trigonal Cl$_{6}$TcTl$_{2}$ in P-3m1, No. 164 by r2SCAN+rVV10 → conduction-band effective mass 3.30 mₑ
orthorhombic CuO$_{7}$PbTe$_{2}$ in Pbcm, No. 57 by r2SCAN → conduction-band effective mass 1.60 mₑ
YAuSnTe3 in Pnma by r2SCAN+rVV10 → conduction-band effective mass 0.69 mₑ
Na2CoGaO4 in R-3m by r2SCAN+U → conduction-band effective mass 2.30 mₑ